Computed values

Task: estimate the HISS result for SrZn2GaGe (space group I4mm, no. 107).
Answer: unit cell volume (Z = 2) 201.8 Å³ and volume per atom 20.18 Å³

Task: estimate the PET-OMat-S (machine-learned potential) result for Mg2InRu3Co6C3 (space group C2/m, no. 12).
Answer: unit cell volume (Z = 2) 355.3 Å³

Task: estimate the PBE result for tetragonal potassium hexachlorostannate.
Answer: unit cell volume 542.7 Å³ and number of atoms in the cell 18

Task: estimate the MACE-MPA-0 (machine-learned potential) result for Hf4PtAg (space group P4/mmm, no. 123).
Answer: unit cell volume 119.9 Å³ and number of atoms in the cell 6

Q: What does PBEsol give for ZnPb2Se3 (space group P-3m1, no. 164)?
A: The unit cell volume (Z = 1) is 148.5 Å³.

Q: What does r2SCAN+rVV10 give for Al(OH)2Cl·2H2O (space group C2/c, no. 15)?
A: The unit cell volume (Z = 4) is 484.8 Å³.

Q: What does PBEsol+D3 give for Cu2GaAsSe4 (space group I-4)?
A: The unit cell volume is 366.2 Å³, the number of atoms in the cell is 16 and the volume per atom is 22.89 Å³.

Q: What does PBEsol give for CuZnF5 (space group C2/m, no. 12)?
A: The unit cell volume (Z = 2) is 166.5 Å³.

Task: estimate the PBEsol result for NbCo2Al (space group P4/mmm).
Answer: unit cell volume (Z = 1) 49.80 Å³

Task: estimate the PET-OMat-S (machine-learned potential) result for Heusler HfRu2Sn (space group Fm-3m).
Answer: unit cell volume 267.2 Å³ and number of formula units Z 4

Task: estimate the r²SCAN result for Na3Sb(AsF6)2F6 (space group R-3, no. 148).
Answer: unit cell volume (hexagonal axes) 992.9 Å³ and number of atoms in the cell 72

Q: What does r2SCAN+U give for NiPt3O4 (space group Cmmm, no. 65)?
A: The unit cell volume (Z = 2) is 197.8 Å³.

Task: estimate the PBE result for CsNbN2 (space group P41212, no. 92).
Answer: unit cell volume (Z = 4) 348.8 Å³ and volume per atom 21.80 Å³

Task: estimate the r2SCAN+rVV10 result for CsNaHgSe2 (space group Cmme).
Answer: unit cell volume (20 atoms) 648.2 Å³ and volume per atom 32.41 Å³

Task: estimate the PBE result for ScFe5Sn2C2 (space group I4/mmm, no. 139) (remark: not the ground state).
Answer: unit cell volume (20 atoms) 259.4 Å³

Q: What does r2SCAN+rVV10 give for C12H9ClN4Pt (space group C2/c)?
A: The unit cell volume is 1142 Å³ and the number of atoms in the cell is 108.

Task: estimate the r2SCAN+rVV10 result for C8H15N5O8 (space group P-1, no. 2).
Answer: unit cell volume 593.3 Å³ and number of formula units Z 2

Task: estimate the MACE-MPA-0 (machine-learned potential) result for Mg2TaPt3 (space group P4/mmm, no. 123).
Answer: unit cell volume (6 atoms) 96.22 Å³

Task: estimate the MACE-MPA-0 (machine-learned potential) result for Fe2PtNi (space group Cmmm, no. 65).
Answer: unit cell volume 103.3 Å³, number of formula units Z 2 and volume per atom 12.91 Å³

Q: What does GFN1-xTB (tight binding) give for copper(II) chloride (space group P4/mmm, no. 123)?
A: The unit cell volume (3 atoms) is 70.40 Å³ and the volume per atom is 23.47 Å³.

Task: estimate the r²SCAN result for magnesium sulfide (space group F-43m, no. 216).
Answer: unit cell volume (8 atoms) 181.5 Å³

Task: estimate the Stillinger-Weber (force field) result for Cd2SSe (space group P63mc, no. 186).
Answer: unit cell volume 209.9 Å³ and number of formula units Z 2

Q: What does r2SCAN+D3(BJ) give for OCl2 (space group I41/amd, no. 141)?
A: The unit cell volume (Z = 8) is 518.8 Å³.

Q: What does PBEsol give for Au2LiPO4 (space group I-4, no. 82)?
A: The unit cell volume (16 atoms) is 196.4 Å³.